K₂Be₃Se₄ (potassium beryllium selenide) (space group P2/c) by DFT-r2SCAN -> electron mass parallel to the c-axis 0.38 mₑ, me* along b 0.39 mₑ, electron effective mass m* parallel to the reciprocal axis a* 0.73 mₑ
non-crystalline B7Co72Fe10Ta11 by DFT-r2SCAN (remark: a learned potential made the glass) -> harmonic vibrational heat capacity per unit mass at 500 K 0.350 J/g·K, harmonic vibrational heat capacity per unit mass at 600 K 0.354 J/g·K
LaZr₃N₅ (lanthanum zirconium nitride) (space group Cmcm) by DFT-r2SCAN -> atomic volume 13.5 Å3/atom
Ag₂HgSiTe₄ (space group Pmn2₁) by strained cells' stresses (r²SCAN) -> longitudinal elastic constant supplied to AMSET 62 GPa
SiSeBr (space group P2/m) by DFT-HSE06 -> theoretical electronic band gap 2.78 eV
Ca₂ILiO₆ (space group R-3) by DFT-r2SCAN -> mh* (ab plane) 2.8 mₑ, c-axis hole effective mass 4.2 mₑ
BCa₃N₃ (space group P4/mmm), La-for-Ca substitution, Wyckoff 1a (0, 0, 0), at the chemical potential limit that most favors the defect by r²SCAN with HSE06 band edges (remark: further charges may be stable) -> defect formation energy of the +1 charge state for EF at the valence band edge -0.99 eV
Zr-Ru-Ir compound Zr₄RuIr₃ (space group I4/mmm) by DFT-r2SCAN -> spectral position of the reflectivity minimum 440 nm, reflectivity at the dip wavelength 44 %
Y-Mg-Pt-Ga compound YMgPt₂Ga₄ (space group Amm2) by DFT-r2SCAN -> bare intraband plasma frequency ħω_p 4.92 eV, smallest eigenvalue of the unscreened plasma frequency tensor 4.41 eV, lowest volume plasmon energy Ep 14.67 eV, LSPR quality factor −ε′/ε″ (λ = 633 nm) 0.02, solar absorptance of an opaque sample 39 %, luminous transmittance of a 10 nm thick film 24 %
N₇ScSi₄Sr (space group P6₃mc), hole transport by r²SCAN with spin–orbit coupling -> Seebeck coefficient at 300 K and a carrier concentration of 1e+18 cm⁻³ 699 μV K⁻¹, Seebeck coefficient at 300 K and a carrier concentration of 1e+19 cm⁻³ 500 μV K⁻¹, Seebeck coefficient at 300 K and a carrier concentration of 1e+20 cm⁻³ 303 μV K⁻¹, Seebeck coefficient at 300 K and a carrier concentration of 1e+21 cm⁻³ 110 μV K⁻¹
sillenite Bi₁₂O₂₀Si by DFT-r2SCAN -> formation energy per atom -1.45 eV/atom
C₃OS₃Y₈ (space group R-3m) by DFT-r2SCAN -> EFG Vzz (C) -0.42 ×10²¹ V/m², asymmetry parameter η of the C EFG tensor 0.70, EFG Vzz (O) -0.07 ×10²¹ V/m², asymmetry parameter η of the O EFG tensor 0.00, modulus of the oxygen nuclear quadrupole coupling e²Qq/h 0.046 MHz, highest pure quadrupole resonance frequency of oxygen 0.014 MHz
TiNiGa (space group P-62m) by DFT-r2SCAN -> net magnetic moment μ 0.00 μ_B/atom
C₁₄H₁₁BrN₂O₄ (space group P-1) by r²SCAN+rVV10 -> energy above the convex hull 369 meV atom⁻¹, cohesive energy 5.02 eV/atom, ρ_calc 1.85 g/cm³
B20-type GeMn, (111) biaxial strain, ε = -2% by PBEsol+DMFT -> maximum long-time d-shell magnetic moment in the paramagnetic phase 1.204 μ_B, maximum short-time (τ = 0) d-shell moment 2.247 μ_B, mass enhancement m*/m 2.483
C7H4BrN (space group P21/c) by DFT-HSE06 -> theoretical lowest direct bandgap 4.51 eV, bandgap calculated with spin–orbit coupling (SOC) 4.49 eV
Ta-Nb-Al compound Ta₂Nb₃Al (space group Cmmm) by DFT-r2SCAN -> stiffness matrix element C11 226 GPa, stiffness matrix element C12 143 GPa, stiffness matrix element C13 151 GPa, stiffness matrix element C22 246 GPa, stiffness matrix element C23 146 GPa, stiffness matrix element C33 231 GPa
LaCuMgS₃ (lanthanum copper magnesium sulfide) (space group P2₁/m) by r²SCAN shifted to the HSE06 gap -> theoretical absorption onset energy minus bandgap 0.40 eV, threshold energy for direct absorption of 10 per micrometer 3.44 eV, direct optical absorption coefficient α at λ = 589 nm 0.41 per μm, ideal solar cell efficiency η (thickness L = 0.5 μm, direct absorption) 14.8 %
RbNaPb₂As₂ (rubidium sodium lead arsenide) (space group P3m1), at 300 kelvin by r²SCAN+rVV10 -> median mean free path of heat-carrying phonons 16 nm, median group speed of heat-conducting phonon modes 1.3 km/s, median lifetime of the phonons responsible for heat conduction 11 ps
La₆MoO₁₂ (lanthanum molybdenum oxide) (space group R-3), under 6 GPa by HSEsol -> theoretical electronic band gap 3.64 eV
TlGeIBr2 (space group Cm) by r²SCAN with spin–orbit coupling -> spin splitting ΔEVB 3 meV, α (VB spin splitting) 0.28 eV Å, SOC-induced conduction-band spin splitting 53 meV
NiRu4Al5 (space group P4/mmm) by DFT-r2SCAN -> PDOS(EF) of nickel 3d orbitals per eV per atom of Ni 0.41, PDOS(EF) of ruthenium 4d orbitals per eV per atom of Ru 1.24, PDOS(EF) of aluminum 3p orbitals per eV per atom of Al 0.16
ScNb₃S₆ (scandium niobium sulfide) (space group P6₃22) by r²SCAN shifted to the HSE06 gap -> theoretical absorption onset energy minus bandgap 0.66 eV, threshold energy for direct absorption of 10 per micrometer 1.93 eV, direct optical absorption coefficient α at λ = 589 nm 18 per μm, ideal solar cell efficiency η (thickness L = 0.5 μm, direct absorption) 13.7 %
InₓGa₁₋ₓSb (x = 0.3125)/InₓAl₁₋ₓSb (x = 0.375) (substrate: InAs₀.₃₇₅Sb₀.₆₂₅(001)) by HSE06 with spin–orbit coupling (remark: a layer has next to no gap) -> Ec(In₀.₃₇₅Al₀.₆₂₅Sb) - Ec(In₀.₃₁₂₅Ga₀.₆₈₇₅Sb) 0.750 eV, Ev(In₀.₃₁₂₅Ga₀.₆₈₇₅Sb) - Ev(In₀.₃₇₅Al₀.₆₂₅Sb) 0.324 eV, theoretical bandgap of In₀.₃₁₂₅Ga₀.₆₈₇₅Sb 0.0412 eV, theoretical bandgap of In₀.₃₇₅Al₀.₆₂₅Sb 1.12 eV
CuTi2O2(PO4)2 (space group P21/c), (10-2) surface, ending in O over O and Ti by DFT-r2SCAN -> γ_surf 0.88 J m-2
AsCuO₂ (space group P-1) by r²SCAN+rVV10 -> conduction-band effective mass 1.00 mₑ
Br₁₂NY₇ (space group R-3) by r²SCAN+rVV10 -> plasma frequency 1.00 eV, rms electron group velocity at EF 1.80 ×10⁵ m/s, resistivity–mean free path product (ρλ) 102 ×10⁻¹⁶ Ω m², minimum plasma frequency 0.65 eV, ħω_p (max) 1.47 eV, figure of merit ρλ along the optimal transport axis 55.9 ×10⁻¹⁶ Ω m²
GaₓAs₁₋ₓP (x = 0.933) (space group F-43m), random solid solution by DFT-r2SCAN -> formation energy per atom -0.43 eV/atom
CuScHfS4 (space group Imma), Cu on Sc's site by r²SCAN with HSE06 band edges (remark: further charges may be stable) -> relaxation energy for electron capture in charge state 0 0.15 eV, emission bandwidth at 300 K for electron capture by a center of charge 0 0.20 eV
Sc-Pd-In compound Sc₆PdIn₂ (space group P-62m) by DFT-r2SCAN -> Js 0.19 T, spin polarization at the Fermi level 67 %
glassy GeSiS (atomic ratio Ge:Si:S = 17:33:50) by r²SCAN+rVV10 (remark: a learned potential made the glass) -> ⟨Z*⟩ of Ge 0.81 e, ⟨Z*⟩ of S -1.50 e, ⟨Z*⟩ of Si 1.83 e
AlSiTe₃ (space group P-31m) by DD-r²SCANH with spin-orbit coupling -> theoretical electronic band gap 1.45 eV